First-principles data

At the AM05 level, bcc molybdenum shows an electronic density of states near the Fermi level (within about 0.2 eV) of 0.613 states/eV per atom and a Fermi velocity averaged over the Fermi surface of 8.047 10⁵ m/s.
At the r2SCAN+rVV10 level, P6/mmm YSi2(11-20) on Pmn21 Ag3PSe4(010) shows a shortest interatomic distance across the interface of 2.56 Å and an interfacial dipole shift of -1.30 eV.